First-principles data

Crystal & Space group & Method & Remark & Result \\
\hline
kyawthuite (BiSbO$_4$) & C2/c, #15 & rVV10 & - & volume of the conventional unit cell (Z = 4) 327.8 Å³; volume per atom 13.66 Å³ \\
fluorite-type PtSn$_2$ & - & MACE-MPA-0 (machine-learned potential) & - & unit-cell volume 282.3 Å³; number of formula units Z 4 \\
rock-salt ErSb & - & r2SCAN+rVV10 & - & unit cell volume 228.2 Å³; number of formula units Z 4 \\
rhombohedral Cd$_2$Zn$_3$S$_3$Se$_2$ & R3m, #160 & MACE-MPA-0 (machine-learned potential) & - & cell volume (hexagonal axes) 720.1 Å³; number of atoms in the cell 30 \\
tetragonal Ba$_2$NbVO$_6$ & I4/mmm, #139 & DFT (r2SCAN) & - & volume of the conventional unit cell 264.4 Å³; number of atoms in the cell 20; volume per atom 13.22 Å³ \\
orthorhombic Sr$_2$PtGe & Cmcm, #63 & DFT (PBE) & - & unit cell volume (16 atoms) 414.2 Å³ \\
monoclinic Ag$_2$CO$_3$ & - & hybrid DFT (HSE06) & - & unit-cell volume 164.5 Å³; number of atoms in the cell 12 \\
cubic MnFeCo$_2$ & Fm-3m, #225 & OFR2 & - & cell volume V (16 atoms) 180.0 Å³; volume per atom 11.25 Å³ \\
monoclinic Ti$_2$Nb$_4$C$_3$Sb$_3$ & C2/c, #15 & DFT (r2SCAN) & - & unit cell volume (48 atoms) 751.7 Å³ \\
Cs2Tl3I2Br3 & C2/m & DFT-LDA & - & unit cell volume 785.7 Å³; number of atoms in the cell 20 \\
trigonal Fe$_2$AlSi$_2$ & P-3m1, #164 & MACE-MPA-0 (machine-learned potential) & - & volume of the conventional unit cell (5 atoms) 62.78 Å³; volume per atom 12.56 Å³ \\
triclinic SrAgAuSiTe$_3$Se & P1, #1 & PET-OMat-S (machine-learned potential) & - & conventional cell volume (8 atoms) 251.5 Å³ \\
trigonal CdZn$_2$Sb$_2$ & P-3m1, #164 & DFT (PBEsol) & - & volume of the conventional unit cell 116.8 Å³; number of formula units Z 1 \\
trigonal SiC & P3m1, #156 & rVV10 & - & volume of the conventional unit cell (Z = 3) 70.04 Å³ \\
tetragonal TaNb$_3$Co$_4$ & I4mm, #107 & SevenNet-l3i5 (machine-learned potential) & doubtful: it relaxed to a cell whose proportions differ from the given one's by over 8% & cell volume V (16 atoms) 225.8 Å³ \\
H2KLiSe2 & P-4m2, no. 115 & DFT (PBEsol) & - & unit cell volume 129.9 Å³; number of formula units Z 1 \\